According to r2SCAN+rVV10, orthorhombic CaTi2O4(021)/orthorhombic BaAg2(011) has a work of separation (WoS) of 1.59 J m⁻², a d_min (film–substrate) of 2.55 Å and a contact potential of 1.54 eV.

At the r2SCAN level, Ti2GeSi (space group P21/m) shows an elastic constant C11 of 296 GPa, an elastic constant C12 of 76.7 GPa, an elastic constant C13 of 80.7 GPa, an elastic constant C22 of 263 GPa, an elastic constant C23 of 111 GPa and an elastic constant C33 of 217 GPa.

According to r2SCAN with HSE06 band edges, O_Si in diamond cubic silicon (optimal growth conditions for forming the defect) (remark: further charges may be stable) has an E_form at the VBM (q = -1) of 4.82 eV and an E_form at the VBM (q = -2) of 6.12 eV.

At the r2SCAN level, the gallium titanium oxide Ga2TiO5 (space group C2/c) shows a me*[010] of 0.94 m0, an electron effective mass me* along the c direction of 1.1 m0 and an effective mass of electrons normal to the (100) plane of 43 m0.